DFT results

MnCoPdNi [Pmmm] (-2% biaxial strain in the (100) plane) was studied in PET-OMat-S (machine-learned potential), where its E$_{strain}$ equals 6.222 meV/atom and its average in-plane normal stress (+ tensile, − compressive) equals -4.127 GPa.